Computed values

[r2SCAN+rVV10] LiBe₂GaSe₄ [I4̄]: unit cell volume (16 atoms) = 312.2 Å³, volume per atom = 19.51 Å³
[MACE-MPA-0 (machine-learned potential)] RhPd5Au3 [Imm2]: unit cell volume = 291.2 Å³, number of formula units Z = 2, volume per atom = 16.18 Å³
[r2SCAN] Na₂YIO₆ [P2₁/c]: cell volume = 250.2 Å³, number of atoms in the cell = 20
[PBE] bcc Sb: volume of the conventional unit cell (2 atoms) = 54.48 Å³